Computed values

[r2SCAN] Sc2AsP (I41/amd), (100) surface: surface energy = 0.78 J/m2